Computed values

Within HSE06 hybrid DFT, the neutral indium vacancy (site 2 of 2) in In<sub>2</sub>ScN<sub>3</sub> [P3m1, no. 156] (24-atom simulation cell, with respect to the elemental phases) is found to have a ΔE<sub>f</sub> of 6.20 eV. The neutral copper vacancy (site 1 of 4) in In<sub>3</sub>Cu<sub>8</sub>Mg [P3m1, no. 156] (36-atom simulation cell, with respect to the elemental phases) was studied in N12 (remark: doubtful: it includes the strain energy of another functional's geometry), where its ΔE<sub>f</sub> equals 1.04 eV. Within r2SCAN meta-GGA, a neutral B vacancy in CaRh2B2 [Fddd] (B-rich) is found to have a ΔE<sub>f</sub> of 1.75 eV. Within r2SCAN meta-GGA, the neutral boron vacancy in Al<sub>2</sub>Ru<sub>2</sub>LaB [P4/mmm, no. 123] (B-rich conditions) is found to have a ΔE<sub>f</sub> of 1.94 eV. The neutral nitrogen vacancy in BaSiN<sub>2</sub> [Cmce, no. 64] (N-rich conditions) was studied in r2SCAN meta-GGA, where its ΔE<sub>f</sub> equals 4.57 eV. Within HSE06 hybrid DFT, neutral oxygen in an interstitial position in Sn<sub>3</sub>Si<sub>4</sub>C<sub>3</sub> [P1, no. 1] (30-atom simulation cell, with respect to the elemental phases) (remark: doubtful: it includes the strain energy of another functional's geometry) is found to have a ΔE<sub>f</sub> of -2.74 eV. The neutral boron vacancy in Co<sub>5</sub>B<sub>2</sub>Si [Fmmm, no. 69] (32-atom simulation cell, with respect to the elemental phases) was studied in r2SCAN meta-GGA, where its ΔE<sub>f</sub> equals 1.26 eV. The neutral magnesium vacancy (next to 5 Mg, 8 Ni and 1 Sc) in Ni<sub>4</sub>ScMg<sub>3</sub> [P4/mmm, no. 123] (32-atom simulation cell, with respect to the elemental phases) was studied in MS-B86bl (remark: doubtful: it includes the strain energy of another functional's geometry), where its ΔE<sub>f</sub> equals 2.21 eV. Neutral hydrogen in an interstitial position in Ti<sub>6</sub>BP<sub>2</sub> [P-62m, no. 189] (27-atom simulation cell, with respect to the elemental phases) was studied in r2SCAN meta-GGA, where its ΔE<sub>f</sub> equals -0.16 eV. The neutral antimony vacancy (4-fold site) in Ir<sub>4</sub>Sr<sub>2</sub>GeSb<sub>3</sub> [P-4m2, no. 115] (30-atom simulation cell, with respect to the elemental phases) was studied in r²SCAN+SOC (remark: doubtful: it includes the strain energy of another functional's geometry), where its ΔE<sub>f</sub> equals 1.79 eV. The neutral oxygen vacancy (next to 5 Mg and 1 Zn) in ordered Mg<sub>0.75</sub>Cd<sub>0.125</sub>Zn<sub>0.125</sub>O [Cmmm, no. 65] (32-atom simulation cell, with respect to the elemental phases) was studied in SevenNet-0 (machine-learned potential), where its ΔE<sub>f</sub> equals 6.48 eV. Neutral tantalum on the ruthenium site (site 2 of 3) in CuRu<sub>3</sub>Ta<sub>2</sub>Ti<sub>2</sub> [R3m, no. 160] (32-atom simulation cell, with respect to the elemental phases) was studied in r²SCAN+D3(BJ)-ATM (remark: doubtful), where its ΔE<sub>f</sub> equals 0.83 eV. Within DFT (PBEsol), neutral lithium in an interstitial position in RuPbTeO<sub>6</sub> [P312, no. 149] (27-atom simulation cell, with respect to the elemental phases) is found to have a ΔE<sub>f</sub> of -2.37 eV. A neutral H interstitial in Ti2VO6 [P42/mnm] (36-atom cell, from the pure elements) was studied in r2SCAN meta-GGA, where its ΔE<sub>f</sub> equals 1.30 eV. Within r2SCAN meta-GGA, neutral titanium on the magnesium site in TiAg<sub>2</sub>MgSe<sub>4</sub> [I-4, no. 82] (32-atom simulation cell, with respect to the elemental phases) is found to have a ΔE<sub>f</sub> of 1.07 eV. Within rVV10, the neutral chlorine vacancy in ReOCl<sub>4</sub> [I4, no. 79] (30-atom simulation cell, with respect to the elemental phases) is found to have a ΔE<sub>f</sub> of 1.95 eV.